compound & symmetry & case & theory & remark & result \\
\hline
N1 Nb2 P1 & P6$_{3}$/mmc & - & r2SCAN+rVV10 & - & theoretical E$_{g}$ 0.00 eV \\
C1 N2 Ta2 Ti1 & P$\bar{6}$m2 & - & DFT (PBEsol) & without LO-TO splitting & highest-frequency Γ mode without LO–TO splitting 684 1/cm \\
B-doped diamond (C) with a dopant concentration of 10^20.05 cm⁻³, annealed at 600 °C after growth at 1700 °C and a hydrogen pressure of 10^−1 bar & - & - & HSE (25% exact exchange, 33% in cubic BN) defect energies in mass action & hydrogen from H2 or its compound with the anion, whichever gives it the lower chemical potential & log₁₀(p/cm⁻³) 18.89; dopant chemical potential relative to saturation 0.175 eV \\
SrCrU$_{2}$N$_{5}$ (strontium chromium uranium nitride) & Immm & - & r2SCAN meta-GGA & - & volume per atom 13.4 Å³ per atom \\
LiPbF$_{3}$ (lithium lead fluoride) & R3m & - & HSE06 hybrid DFT & - & theoretical direct band gap 5.66 eV \\
Sr$_{2}$HfZrO$_{6}$ (strontium hafnium zirconium oxide) & P2$_{1}$/c & - & r2SCAN meta-GGA & - & net magnetic moment μ 0.00 μB/atom \\
Lu-Pd-Ga compound LuPd$_{2}$Ga & Fm$\bar{3}$m & - & DFT (PBE) & - & modulus of elasticity in shear 16 GPa; Young modulus 46 GPa \\
antiperovskite La3AlN & Pm-3m & - & r2SCAN+rVV10 & - & density 5.79 g/cm³; signed distance to the hull of all other phases (positive above) -62 meV atom⁻¹; cohesive energy (E$_{coh}$) 5.15 eV per atom; density of states at the Fermi level 0.46 per eV per atom \\
zinc-blende indium(III) phosphide & F$\bar{4}$3m & uniaxial strain ε = +1.2% along [111] & GFN1-xTB (tight binding) & - & elastic strain energy 1.017 meV atom⁻¹; stress along the uniaxial loading direction (positive for tension) 1.041 GPa \\
Bi3 Sb1 Te6 & Cm & two-dimensional structure, 3L & r2SCAN+D3(BJ) & - & energy of cleavage 0.31 J/m² \\
Li-Cu-Al compound Li$_{3}$CuAl$_{5}$ & P$\bar{3}$m1 & - & r2SCAN meta-GGA & - & volume per atom 16.8 Å³ per atom \\
S1 Se1 W1 & R3m & two-dimensional structure, 4L & PBE+D3(BJ) & - & energy of cleavage 0.69 J/m² \\
EuF$_{3}$ (europium trifluoride) & P6$_{3}$/m & - & r2SCAN meta-GGA & - & net magnetic moment μ 1.50 μB/atom \\
WNiPt & Imm2 & - & phonons alone in PBEsol, at 300 K & - & electron mean free path at 300 K 6.2 nm \\
Ba3Ga3Ge2TaO14 & P321 & - & r2SCAN meta-GGA & - & net magnetic moment μ 0.00 μB/atom \\
WFeSi & Pnma & - & r2SCAN meta-GGA & - & volume per atom 12.4 Å³ per atom \\